DFT results

columbite CuNb₂O₆
functional: r2SCAN+U, with HSE06's ε∞
low-frequency dielectric constant: 23
expt.: CuNb2O6 (phase not stated): static permittivity 17.1 (ceramic, microwave frequency)

Be6S5O (space group P31m), +1.6% biaxial strain in the (0001) plane, other dimensions held
functional: PBEsol+D3(BJ)
low-frequency dielectric constant: 8